| crystal | theory | remark | vibrational contribution to the entropy at 300 K [k_B per atom] | vibrational zero-point energy [meV per atom] |
|---|---|---|---|---|
| amorphous Ta50Bi45Ge5 oxide | r²SCAN+rVV10 | a learned potential made the glass | 2.90 | 63.0 |
| amorphous Ga41In32Zn27 oxide | r²SCAN+rVV10 | a learned potential made the glass | 2.61 | 64.1 |
| Ta$_{2}$O$_{5}$-TiO$_{2}$ glass (molar ratio 60:40) | r²SCAN+rVV10 | a learned potential made the glass | 2.38 | 72.2 |
| W$_{49}$Zn$_{29}$Al$_{22}$ glass | r²SCAN | a learned potential made the glass; some cells are partly ordered | 4.07 | 32.8 |
| amorphous La50Pb19Hf17Bi14 oxide | r²SCAN+rVV10 | a learned potential made the glass | 3.31 | 49.6 |
| amorphous Si64Al27Ti9 oxide | r²SCAN+rVV10 | a learned potential made the glass | 1.76 | 98.7 |
| Se$_{95}$In$_{5}$ glass | r²SCAN+rVV10 | a learned potential made the glass | 5.40 | 23.7 |
| Se$_{43}$Ge$_{40}$As$_{17}$ glass | r²SCAN+rVV10 | a learned potential made the glass | 4.69 | 27.7 |